- Al$_{4}$As$_{3}$GaP$_{2}$ (I-4m2): r2SCAN compression modulus 82 GPa
- BaHgI$_{4}$ (I4$_{1}$/amd): r²SCAN+rVV10 NN Hg–I separation 2.81 Å, NN Ba–I separation 3.49 Å
- C$_{2}$CaCo (Cc): r2SCAN D(E$_{F}$) 0.066 per eV per atom
- Ni$_{2}$YZn$_{4}$, (100) thin film, about 10 Å thick (on the ordered crystal's own axes): HISS calculated band gap 0.00 eV